DFT results

SrZrO3 (strontium zirconate) [C2/c]; r²SCAN; volume of the unit cell: 700.8 Å³; number of formula units Z: 8
RbVO2 [I-42d]; r²SCAN+rVV10; unit cell volume: 263.8 Å³; number of formula units Z: 4; volume per atom: 16.49 Å³
LiCo2Si [Fm-3m]; r²SCAN; unit cell volume (16 atoms): 158.2 Å³; volume per atom: 9.889 Å³
In3AlO6 [Ia-3]; r²SCAN; volume of the conventional unit cell (80 atoms): 953.6 Å³
ScAl3N4 [Amm2]; LDA; volume of the conventional unit cell: 183.5 Å³; number of atoms in the cell: 16
monteponite (cadmium oxide); LDA; volume of the conventional unit cell: 100.5 Å³; number of atoms in the cell: 8
KIr2B2 [I4/mmm]; r²SCAN; conventional cell volume: 182.1 Å³; number of atoms in the cell: 10; volume per atom: 18.21 Å³
AuPbAs [P2_13]; HSE06; unit-cell volume (Z = 4): 283.9 Å³
Th2As2Se [P-3m1]; PBEsol; volume of the unit cell (Z = 1): 133.1 Å³; volume per atom: 26.62 Å³
SrCu2O2 [I41/amd]; LDA; cell volume (Z = 4): 276.0 Å³
TaRh2Ni [I4/mmm]; AM05; unit cell volume (Z = 2): 109.0 Å³
Al3PAs2 [Imm2]; PBEsol; conventional cell volume: 264.1 Å³; number of formula units Z: 2
Ta4CrRu3N4 [I4mm]; mBEEF; unit-cell volume (Z = 2): 276.5 Å³; volume per atom: 11.52 Å³
pyrite-type palladium diselenide; PBE; unit cell volume (12 atoms): 246.2 Å³
Zr4Pd3Au [Pm]; r²SCAN; conventional cell volume (8 atoms): 154.8 Å³
ScFeSi [P4/nmm]; PBEsol; cell volume (Z = 2): 90.69 Å³
AgAlSe2 (silver aluminum selenide) [R-3m]; HSE06; cell volume V (hexagonal axes): 279.1 Å³; number of formula units Z: 3
V3Fe3Sn4 [P-1]; r²SCAN; conventional cell volume (Z = 2): 349.8 Å³; volume per atom: 17.49 Å³
CoNi2 [I4/mmm]; r²SCAN; cell volume V (Z = 2): 63.36 Å³
Gd2YNiPt2Sn3 [Amm2]; r²SCAN; unit cell volume: 382.1 Å³; number of formula units Z: 2
Hf3GeC2 [Cmcm]; r²SCAN; unit cell volume: 352.1 Å³; number of formula units Z: 4
ZrVGa [P4/nmm]; r²SCAN; unit cell volume: 103.1 Å³; number of formula units Z: 2
Nb6GaBi [Pm-3]; r²SCAN; volume of the unit cell (8 atoms): 146.0 Å³
Cu2Mg2Se2S [R3m]; HSEsol; unit cell volume (hexagonal axes): 364.1 Å³; number of formula units Z: 3
BaRhPO6 [P312]; r²SCAN; conventional cell volume: 120.8 Å³; number of formula units Z: 1; volume per atom: 13.43 Å³
Pb8Cd2SeS5Te4 [Cm]; PBEsol; volume of the unit cell: 1100 Å³; number of atoms in the cell: 40
La2Co4B2SiGe [Amm2]; SOGGA; cell volume: 287.3 Å³; number of formula units Z: 2
Ni6Cu2SnPb11 [Pm]; r²SCAN; unit-cell volume (20 atoms): 429.7 Å³
TaIr5 [Cmmm]; r²SCAN+rVV10+SOC; volume of the unit cell (12 atoms): 174.4 Å³; volume per atom: 14.53 Å³
CsK4I5 [Pmma]; r²SCAN; volume of the unit cell: 1122 Å³; number of atoms in the cell: 20
CeOF2 [P2_12_12_1]; r²SCAN; unit cell volume: 202.7 Å³; number of atoms in the cell: 16; volume per atom: 12.67 Å³
Ag2RhHfO5 [P2_1]; r²SCAN; volume of the unit cell: 917.3 Å³; number of atoms in the cell: 72; volume per atom: 12.74 Å³